Compound; Space group; Method; Result
Na2CN2; C2/m; r2SCAN meta-GGA; "EFG Vzz (N) 1.46 ×10²¹ V/m²; EFG asymmetry parameter η at the N site 0.30; N quadrupolar coupling constant CQ (absolute value) 0.722 MHz; maximum nitrogen nuclear quadrupole resonance (NQR) frequency 0.595 MHz"
Ta4PtSi; P4/mcc; r2SCAN meta-GGA; "EFG Vzz (Ta) 9.73 ×10²¹ V/m²; EFG asymmetry parameter η at the Ta site 0.13; Ta quadrupolar coupling constant CQ (absolute value) 746 MHz; maximum tantalum nuclear quadrupole resonance (NQR) frequency 160 MHz; EFG Vzz (Si) 3.88 ×10²¹ V/m²; EFG asymmetry parameter η at the Si site 0.00"
LiCo(SO4)(OH); #14; r2SCAN+U; "EFG Vzz (Li) -0.079 ×10²¹ V/m²; EFG asymmetry parameter η at the Li site 0.77; Li quadrupolar coupling constant CQ (absolute value) 0.076 MHz; maximum lithium nuclear quadrupole resonance (NQR) frequency 0.042 MHz; EFG Vzz (Co) 9.15 ×10²¹ V/m²; EFG asymmetry parameter η at the Co site 0.90"
TlHPO3; P21/c; r2SCAN meta-GGA; "EFG Vzz (Tl) -7.00 ×10²¹ V/m²; EFG asymmetry parameter η at the Tl site 0.92; EFG Vzz (H) 2.19 ×10²¹ V/m²; EFG asymmetry parameter η at the H site 0.14; H quadrupolar coupling constant CQ (absolute value) 0.151 MHz; maximum hydrogen nuclear quadrupole resonance (NQR) frequency 0.118 MHz"
Pb2MgUO6; #14; r2SCAN meta-GGA; "EFG Vzz (U) -21.1 ×10²¹ V/m²; EFG asymmetry parameter η at the U site 0.07"
Rb3Ag2PdBr9; #164; r2SCAN+rVV10; "EFG Vzz (Ag) 0.55 ×10²¹ V/m²; EFG asymmetry parameter η at the Ag site 0.00"
Li2MgPt2Si2; #166; r2SCAN meta-GGA; "EFG Vzz (Li) -0.04 ×10²¹ V/m²; EFG Vzz (Mg) 0.77 ×10²¹ V/m²; EFG asymmetry parameter η at the Mg site 0.00; Mg quadrupolar coupling constant CQ (absolute value) 3.72 MHz; maximum magnesium nuclear quadrupole resonance (NQR) frequency 1.12 MHz; EFG Vzz (Si) 6.77 ×10²¹ V/m²"
LuMn6Ge6; #191; r2SCAN meta-GGA; "EFG Vzz (Lu) -3.00 ×10²¹ V/m²; EFG asymmetry parameter η at the Lu site 0.00; Lu quadrupolar coupling constant CQ (absolute value) 253 MHz; maximum lutetium nuclear quadrupole resonance (NQR) frequency 54.2 MHz; EFG Vzz (Mn) -4.51 ×10²¹ V/m²; EFG asymmetry parameter η at the Mn site 0.70"
MoSeS; #164; r2SCAN+rVV10; "EFG Vzz (Mo) -7.20 ×10²¹ V/m²; EFG asymmetry parameter η at the Mo site 0.00; Mo quadrupolar coupling constant CQ (absolute value) 3.83 MHz; maximum molybdenum nuclear quadrupole resonance (NQR) frequency 1.15 MHz; EFG Vzz (Se) -10.6 ×10²¹ V/m²; EFG asymmetry parameter η at the Se site 0.00"
RbZn3F9; P6/mmm; r2SCAN meta-GGA; "EFG Vzz (Rb) 2.91 ×10²¹ V/m²; EFG asymmetry parameter η at the Rb site 0.00; Rb quadrupolar coupling constant CQ (absolute value) 9.39 MHz; maximum rubidium nuclear quadrupole resonance (NQR) frequency 4.70 MHz; EFG Vzz (Zn) 1.55 ×10²¹ V/m²; EFG asymmetry parameter η at the Zn site 0.20"
Na2CdGe2S6; #9; r2SCAN meta-GGA; "EFG Vzz (Cd) -2.30 ×10²¹ V/m²; EFG asymmetry parameter η at the Cd site 0.30"
MgPdCu4; #216; r2SCAN meta-GGA; "EFG Vzz (Mg) 0.00 ×10²¹ V/m²; EFG Vzz (Pd) 0.00 ×10²¹ V/m²; EFG Vzz (Cu) -3.32 ×10²¹ V/m²; EFG asymmetry parameter η at the Cu site 0.00; Cu quadrupolar coupling constant CQ (absolute value) 17.6 MHz; maximum copper nuclear quadrupole resonance (NQR) frequency 8.82 MHz"
YbMgF4; #15; r2SCAN meta-GGA; "EFG Vzz (Mg) -0.94 ×10²¹ V/m²; EFG asymmetry parameter η at the Mg site 0.82; Mg quadrupolar coupling constant CQ (absolute value) 4.50 MHz; maximum magnesium nuclear quadrupole resonance (NQR) frequency 1.23 MHz"
V11Ga; #71; r2SCAN meta-GGA; "EFG Vzz (Ga) 0.80 ×10²¹ V/m²; EFG asymmetry parameter η at the Ga site 0.10; Ga quadrupolar coupling constant CQ (absolute value) 3.32 MHz; maximum gallium nuclear quadrupole resonance (NQR) frequency 1.66 MHz"
RbKRhF6; #156; r2SCAN meta-GGA; "EFG Vzz (Rb) 0.86 ×10²¹ V/m²; EFG asymmetry parameter η at the Rb site 0.00; Rb quadrupolar coupling constant CQ (absolute value) 2.77 MHz; maximum rubidium nuclear quadrupole resonance (NQR) frequency 1.39 MHz; EFG Vzz (K) 0.136 ×10²¹ V/m²; EFG asymmetry parameter η at the K site 0.00"
ordered Ba0.5Ca0.5Br2; #13; r2SCAN+rVV10; "EFG Vzz (Ba) -3.29 ×10²¹ V/m²; EFG asymmetry parameter η at the Ba site 0.61; Ba quadrupolar coupling constant CQ (absolute value) 18.8 MHz; maximum barium nuclear quadrupole resonance (NQR) frequency 9.96 MHz; EFG Vzz (Ca) -1.12 ×10²¹ V/m²; EFG asymmetry parameter η at the Ca site 0.99"